Sr2AuN [R-3m] by r2SCAN => unit cell volume (hexagonal axes, Z = 3) 290.7 Å³, volume per atom 24.22 Å³
Li2Lu2Pd2SiSn [R3m, rhombohedral] by HSE06 => unit cell volume (hexagonal axes) 411.1 Å³, number of formula units Z 3, volume per atom 17.13 Å³
Ge2S3Sn [P3m1, trigonal] by PBEsol => unit cell volume 123.6 Å³, number of formula units Z 1
PPd2 [Fm-3m, cubic] by r2SCAN => unit cell volume (12 atoms) 184.6 Å³